We ran PBEsol+DMFT on Co2Ni2Ru3 [Cm] and found that its γ_el is 43.694 mJ/(mol K²).
We ran PBEsol+DMFT on tetragonal Fe-Pb-Al compound Fe5PbAl4 [#123] and found that its γ_el is 88.14 mJ/(mol K²).
When a (100)-oriented surface of tetragonal scandium iron aluminum germanide Sc2FeAl4Ge2 [#139] (film 4.0 angstroms in thickness) is calculated with PBEsol+DMFT, the γ_el is 45.360 mJ/(mol K²).
When tetragonal W-Ru-Al compound WRu3Al2 [#123] (ε_biax = -1% in the (100) plane) is calculated with PBEsol+DMFT, the γ_el is 7.554 mJ/(mol K²).